crystal & space group & functional & formation energy [eV per atom] \\
\hline
LuZrIrZn & P4/nmm & r2SCAN & -0.7 \\
monoclinic Zn$_{2}$InTe$_{2}$Cl$_{3}$ & C2 & r2SCAN & -1.0 \\
cubic Nb-In compound Nb$_{3}$In & Pm$\bar{3}$n & r2SCAN & -0.1 \\
cubic PdSb$_{2}$ (palladium diantimonide) & Fm$\bar{3}$m & r2SCAN & -0.2 \\